Simulation summary

formula  method  remark  result  experiment
Sr(111) on ZrO2(−111) (baddeleyite structure)  r2SCAN+rVV10 with HSE06 band edges  -  Ec − EF at the interface 0.68 eV  -
single-layer MoS₂ supported on Ga(010)  r2SCAN+rVV10 with HSE06 band edges  this method failed a lab check: a barrier's change between two contacts, against spectra  Ec − EF at the interface 0.539 eV; EF − Ev at the interface 1.539 eV  -
Pm-3m NdHg(100) on Cmcm CsCuO(110)  r2SCAN+rVV10 with HSE06 band edges  this method failed a lab check: a barrier's change between two metals on one substrate; 4f levels left out  Ec − EF at the interface 0.29 eV; EF − Ev at the interface 1.90 eV  -
Pt7Cu on Ge(111)  r2SCAN with HSE06 band edges  this method failed its lab check  Ec − EF at the interface 0.68 eV; EF − Ev at the interface -0.02 eV  -
Ta₂Ni(110)/CaSb₂O₆(11-20) contact  r2SCAN+rVV10 with HSE06 band edges  this method failed a lab check: a barrier's change between two metals on one substrate  Ec − EF at the interface 0.577 eV; EF − Ev at the interface 4.23 eV  -
ScSi deposited on BeTe(110)  r2SCAN with HSE06 band edges  this method failed a lab check: a barrier's change between two contacts on one III–V crystal; this method failed a lab check: a barrier's change between two nitrides or other such compounds on Si or Ge  Ec − EF at the interface 1.43 eV; EF − Ev at the interface 0.98 eV  -
Ti₂InN(10-10)/Cu₂CdSnTe₄(101) contact  r2SCAN+rVV10 with HSE06 band edges  this method failed a lab check: a barrier's change between two metals on one substrate  Ec − EF at the interface 0.32 eV; EF − Ev at the interface 0.20 eV  -
amorphous Sc0.9Ta0.1O1.6 on InGaAs2  r2SCAN with hybrid band edges  a learned potential made the glass; this method failed its lab check  conduction band offset of Sc₀.₉Ta₀.₁O₁.₆ with respect to InGaAs₂ 2.668 eV; valence band offset of InGaAs₂ with respect to Sc₀.₉Ta₀.₁O₁.₆ 2.565 eV  -
Yb3Si5 on ZnTe(110)  r2SCAN with HSE06 band edges  this method failed a lab check: a barrier's change between two contacts on one III–V crystal; this method failed a lab check: a barrier's change between two nitrides or other such compounds on Si or Ge  Ec − EF at the interface 1.06 eV; EF − Ev at the interface 0.90 eV  -
Cu(111) on rutile-type SnO₂(110)  r2SCAN+rVV10 with HSE06 band edges  -  Ec − EF at the interface -0.01 eV  Cu on SnO2: Schottky barrier for electrons 0.47 eV (298 K, photoresponse)
monolayer MoSSe (S side down) on In(001)  r2SCAN+rVV10 with HSE06 band edges  this method failed a lab check: a barrier's change between two contacts, against spectra  Ec − EF at the interface 0.267 eV; EF − Ev at the interface 1.68 eV  -
CaSi deposited on GaSb(001)  r2SCAN with HSE06 band edges  this method failed a lab check: a barrier's change between two contacts on one III–V crystal; this method failed a lab check: a barrier's change between two nitrides or other such compounds on Si or Ge  Ec − EF at the interface 0.0527 eV; EF − Ev at the interface 0.485 eV  -
IrO₂ deposited on 6H-SiC(000-1)  r2SCAN with HSE06 band edges  this method failed its lab check  Ec − EF at the interface 1.98 eV; EF − Ev at the interface 0.93 eV  IrO2 on SiC (4H): Schottky barrier for electrons 1.64 eV (298 K, as-deposited contact, zero-bias apparent barrier, I-V)
monolayer antimonene on Rh(111)  r2SCAN+rVV10 with HSE06 band edges  the sheet didn't stay whole; this method failed a lab check: a barrier's change between two contacts, against spectra  Ec − EF at the interface 0.981 eV; EF − Ev at the interface 0.489 eV  -
Fd-3m TiW(100) [bcc (100)] on P3221 SiO2(01-11)  r2SCAN+rVV10 with HSE06 band edges  this method failed a lab check: a barrier's change between two metals on one substrate  Ec − EF at the interface 2.68 eV; EF − Ev at the interface 5.18 eV  -
ScPt₃(111)/Xe(111) contact  r2SCAN+rVV10 with HSE06 band edges  this method failed a lab check: a barrier's change between two metals on one substrate  Ec − EF at the interface 2.95 eV; EF − Ev at the interface 4.02 eV  -